DFT results

DFT (PBEsol) gives InMg2Pt2Zn [P-4m2] a unit-cell volume (Z = 1) of 117.5 Å³.

DFT (LDA) predicts that CsRb3Pd2Bi2As2 [Amm2] has a unit-cell volume of 640.8 Å³ and a number of atoms in the cell of 20.

DFT (r2SCAN) predicts that LaZn [Pm-3m] has a unit cell volume (Z = 1) of 52.96 Å³.

r2SCAN+rVV10 predicts that SbSe5W3 [Cm] has a volume of the unit cell of 754.9 Å³, a number of formula units Z of 4 and a volume per atom of 20.97 Å³.

MACE-MPA-0 (machine-learned potential) gives MgCd3Zn2O6 [Cm] a unit cell volume (Z = 2) of 287.3 Å³.

DFT (r2SCAN) predicts that Cs2SnTe4Zn [I-42m] has a conventional cell volume of 626.8 Å³, a number of atoms in the cell of 16 and a volume per atom of 39.17 Å³.

r2SCAN+rVV10 predicts that tantalum carbosulfide [P6_3/mmc] has a cell volume V (10 atoms) of 165.4 Å³.

DFT (r2SCAN) predicts that Pd4Sc2YZn [R-3m] has a cell volume (hexagonal axes) of 432.0 Å³ and a number of formula units Z of 3.